Calculated properties

- Co3 Ga1 Nb1 Ta1 [#187]: PBE cell volume 159.9 Å³, number of formula units Z 2
- Ag3 As2 Ca3 Sb1 [#189]: PET-OMat-S (machine-learned potential) cell volume (Z = 1) 206.6 Å³, volume per atom 22.96 Å³